cubic NdSe (100)/cubic BAs (100) junction / r2SCAN+rVV10 / shortest nearest-neighbor distance across the interface 2.76 angstrom
W (100) (Im3̄m)/tetragonal CuAlTe₂ (001) junction / r2SCAN+rVV10 / shortest nearest-neighbor distance across the interface 2.65 angstrom / dipole potential step across the interface -0.812 eV